Computed values

TiP (space group P-6m2, No. 187) by HISS -> unit cell volume (Z = 1) 30.88 Å³, volume per atom 15.44 Å³
Ba2HfZrO6 (space group R-3m) by r2SCAN -> unit cell volume (hexagonal axes) 883.2 Å³, number of formula units Z 6